DFT results

formula & symmetry & theory & electronic DOS at the Fermi energy [per eV per atom] \\
\hline
ScPd$_{2}$Cu$_{2}$ & C2/m & r2SCAN & 0.47 \\
Sr$_{4}$YSe$_{5}$ & I4/m & r2SCAN+rVV10 & 0.26 \\
CsCuMnSe$_{3}$ & P2$_{1}$/m & r2SCAN+rVV10 & 0.50 \\
Ca$_{3}$Au$_{2}$Al$_{9}$ & Immm & r2SCAN & 0.34 \\